Calculated properties

LaSb (P4/mmm), (110) surface, 8.8 Å film | r2SCAN (remark: doubtful) | DOS near E_F (about ±0.2 eV) 0.422 states/eV per atom
ordered Hg0.5Cd0.5Se (Pmn21) | r2SCAN + spin-orbit coupling | SOC-induced valence-band spin splitting 0.00 meV | spin-splitting coefficient α_VB 0.16 eV Å | SOC-induced conduction-band spin splitting 9 meV | k-linear conduction-band spin-splitting coefficient 1.1 eV Å